Computed values

| compound | space group | theory | result | observed |
|---|---|---|---|---|
| Sc2Ta6Be2C9 | R-3m | r2SCAN | density 10.64 g/cm³; energy above competing phases 39 meV/atom; states at Fermi level 0.19 per eV per atom | - |
| ThIrP (thorium iridium phosphide) | #194 | r2SCAN | density 12.62 g/cm³; cohesive energy 6.87 eV/atom; states at Fermi level 0.437 per eV per atom | - |
| La-Ag-Zn compound LaAgZn₃ | #63 | r2SCAN | density 7.30 g/cm³; cohesive energy 2.56 eV/atom; states at Fermi level 0.76 per eV per atom | - |
| RbCoO2 | I-42d | r2SCAN+U | density 4.56 g/cm³ | RbCoO2 (orthorhombic, Pbca): density = 4.46 g/cm³ (powder, directly measured, not X-ray density) |